Calculated properties

1. Ba2Mg2Sb3 (C2/m): r2SCAN+rVV10 46 component of the elastic stiffness tensor in Voigt notation -1.2 GPa
2. Re₂O₅(SO₄)₂ (Pba2): r2SCAN+rVV10 44 component of the elastic stiffness tensor in Voigt notation 21.2 GPa, 55 component of the elastic stiffness tensor in Voigt notation 15.9 GPa, 66 component of the elastic stiffness tensor in Voigt notation 40.1 GPa
3. YNiGaAl₃ intermetallic (Cmcm): r2SCAN meta-GGA 44 component of the elastic stiffness tensor in Voigt notation 53.4 GPa, 55 component of the elastic stiffness tensor in Voigt notation 86.1 GPa, 66 component of the elastic stiffness tensor in Voigt notation 69.1 GPa
4. LaCuMgSe3 (P21/m): r2SCAN meta-GGA 46 component of the elastic stiffness tensor in Voigt notation -2.3 GPa
5. tantalum molybdenum telluride TaMo₂Te₆ (C2/m): r2SCAN+rVV10 44 component of the elastic stiffness tensor in Voigt notation 33.8 GPa, 55 component of the elastic stiffness tensor in Voigt notation 14.5 GPa, 66 component of the elastic stiffness tensor in Voigt notation 22.2 GPa, 15 component of the elastic stiffness tensor in Voigt notation 2.9 GPa, 25 component of the elastic stiffness tensor in Voigt notation 1.5 GPa, 35 component of the elastic stiffness tensor in Voigt notation 28.7 GPa
6. BaSr₂Si₃O₉ (P-1): r2SCAN meta-GGA 44 component of the elastic stiffness tensor in Voigt notation 28.9 GPa, 55 component of the elastic stiffness tensor in Voigt notation 30.5 GPa, 66 component of the elastic stiffness tensor in Voigt notation 38.9 GPa, 14 component of the elastic stiffness tensor in Voigt notation -2.6 GPa, 15 component of the elastic stiffness tensor in Voigt notation 0.1 GPa, 16 component of the elastic stiffness tensor in Voigt notation -11.2 GPa
7. strontium magnesium hydride Sr₂Mg₃H₁₀ (C2/m): r2SCAN meta-GGA 46 component of the elastic stiffness tensor in Voigt notation 2.1 GPa
8. AgPbAsS3 (P21/c): r2SCAN meta-GGA 46 component of the elastic stiffness tensor in Voigt notation -2.8 GPa
9. calcium cobalt rhodium boride CaCoRhB₂ (I-4m2): r2SCAN meta-GGA 11 component of the elastic stiffness tensor in Voigt notation 274 GPa, 12 component of the elastic stiffness tensor in Voigt notation 94.8 GPa, 13 component of the elastic stiffness tensor in Voigt notation 32.9 GPa, 33 component of the elastic stiffness tensor in Voigt notation 127 GPa, 44 component of the elastic stiffness tensor in Voigt notation 46.5 GPa, 66 component of the elastic stiffness tensor in Voigt notation 146 GPa
10. MgPt₃(SO₄)₆ (R3): r2SCAN and HSE06 15 component of the elastic stiffness tensor in Voigt notation 1.6 GPa
11. lithium uranium molybdenum oxide Li₂UMo₂O₁₀ (P-1): r2SCAN meta-GGA 11 component of the elastic stiffness tensor in Voigt notation 38.3 GPa, 12 component of the elastic stiffness tensor in Voigt notation 8.6 GPa, 13 component of the elastic stiffness tensor in Voigt notation 21.1 GPa, 22 component of the elastic stiffness tensor in Voigt notation 44.3 GPa, 23 component of the elastic stiffness tensor in Voigt notation 19.2 GPa, 33 component of the elastic stiffness tensor in Voigt notation 56.2 GPa
12. Mg(NH₃)₂Cl₂ (Imma): r2SCAN+rVV10 11 component of the elastic stiffness tensor in Voigt notation 55.8 GPa, 12 component of the elastic stiffness tensor in Voigt notation 13.9 GPa, 13 component of the elastic stiffness tensor in Voigt notation 17.4 GPa, 22 component of the elastic stiffness tensor in Voigt notation 33.2 GPa, 23 component of the elastic stiffness tensor in Voigt notation 20.6 GPa, 33 component of the elastic stiffness tensor in Voigt notation 34.2 GPa
13. Cu₂Al₆O₅(BO₃)₄ (Cm): r2SCAN meta-GGA 11 component of the elastic stiffness tensor in Voigt notation 207 GPa, 12 component of the elastic stiffness tensor in Voigt notation 60.7 GPa, 13 component of the elastic stiffness tensor in Voigt notation 123 GPa, 22 component of the elastic stiffness tensor in Voigt notation 292 GPa, 23 component of the elastic stiffness tensor in Voigt notation 64.7 GPa, 33 component of the elastic stiffness tensor in Voigt notation 212 GPa
14. magnesium palladium phosphide MgPd₅P₂ (Immm): r2SCAN meta-GGA 44 component of the elastic stiffness tensor in Voigt notation 42.5 GPa, 55 component of the elastic stiffness tensor in Voigt notation 8.2 GPa, 66 component of the elastic stiffness tensor in Voigt notation 55.9 GPa
15. famatinite (Cu₃SbS₄): r2SCAN meta-GGA 11 component of the elastic stiffness tensor in Voigt notation 102 GPa, 12 component of the elastic stiffness tensor in Voigt notation 64.6 GPa, 13 component of the elastic stiffness tensor in Voigt notation 64.5 GPa, 33 component of the elastic stiffness tensor in Voigt notation 101 GPa, 44 component of the elastic stiffness tensor in Voigt notation 42.0 GPa, 66 component of the elastic stiffness tensor in Voigt notation 41.3 GPa
16. CaMoO3 (P-1): r2SCAN+U 24 component of the elastic stiffness tensor in Voigt notation 0.9 GPa, 25 component of the elastic stiffness tensor in Voigt notation -3.4 GPa, 26 component of the elastic stiffness tensor in Voigt notation -15.4 GPa, 34 component of the elastic stiffness tensor in Voigt notation -4.9 GPa, 35 component of the elastic stiffness tensor in Voigt notation 8.4 GPa, 36 component of the elastic stiffness tensor in Voigt notation 5.2 GPa